formula, theory, result
cubic CaS (100)/antifluorite Na2O (111) stack, r2SCAN+rVV10, interface separation energy 0.366 J/m²; shortest distance across the interface 2.30 angstrom; potential step due to the interface dipole 1.90 eV
tetragonal SrO2 (001)/rhombohedral NaInSe2 (10-14) stack, r2SCAN+rVV10, interface separation energy 0.39 J/m²; shortest distance across the interface 2.32 angstrom; potential step due to the interface dipole -0.16 eV
orthorhombic Ru2Si (001)/hexagonal Ti2AlC (0001) stack, r2SCAN+rVV10, interface separation energy 5.01 J/m²; shortest distance across the interface 2.42 angstrom; interfacial contact potential -0.12 eV
TiB (210)/AgMg (110) interface, r2SCAN+rVV10, "work of interfacial separation per unit area 2.38 J/m²; min(W_sep, 2γ_metal) 2.18 J/m²; wetting angle 0 degrees; interface distance d_int 1.97 angstrom"